compound & symmetry & functional & result \\
\hline
Cs6MnFeO6 & P2_1 & r²SCAN+U & unit cell volume 661.9 Å³; number of atoms in the cell 28 \\
simple cubic Bi & Pm-3m & PBE & unit-cell volume 35.18 Å³; number of atoms in the cell 1; volume per atom 35.18 Å³ \\
Sc3Br7Cl & Cm & r²SCAN+rVV10 & unit cell volume 619.1 Å³; number of formula units Z 2 \\
cubic perovskite barium metatitanate & - & revTPSS & unit cell volume 64.76 Å³; number of formula units Z 1; volume per atom 12.95 Å³ \\
RbSeS & C2/c & r²SCAN+rVV10 & volume of the conventional unit cell (Z = 8) 755.5 Å³; volume per atom 31.48 Å³ \\
YVS4 & I4_1/amd & PBEsol & unit cell volume 558.1 Å³; number of atoms in the cell 24 \\
In2GaAl2Sb5 & R3m & r²SCAN+D3(BJ)-ATM & cell volume (hexagonal axes) 935.3 Å³; number of formula units Z 3; volume per atom 31.18 Å³ \\
TiVSi4 & F222 & PBE & conventional cell volume (Z = 4) 322.6 Å³ \\
C15 ZrMo2 & - & HSEsol & unit cell volume 424.1 Å³; number of formula units Z 8 \\
ordered Mg0.2Zn0.8Te & I-4 & r²SCAN+rVV10 & conventional cell volume (20 atoms) 582.6 Å³; volume per atom 29.13 Å³ \\
Fe5Ge7 & I4mm & MACE-MPA-0 (machine-learned potential) & conventional cell volume (Z = 2) 348.0 Å³; volume per atom 14.50 Å³ \\
Cr2Ni9Rh & P4/mmm & r2SCAN & unit cell volume 135.5 Å³; number of atoms in the cell 12 \\
HfTa2V3C6 & P4/mmm & r²SCAN+D3(BJ)-ATM & unit-cell volume 123.7 Å³; number of atoms in the cell 12 \\
Sr2TiSnO6 & I4/m & PBE & volume of the unit cell (Z = 2) 263.0 Å³ \\
ordered Al0.5Ga0.5P0.5As0.5 & Cm & PBE & cell volume V 532.7 Å³; number of atoms in the cell 24 \\
Rb2SrCr2O8 & R-3m & r2SCAN & unit cell volume (hexagonal axes, Z = 3) 621.7 Å³ \\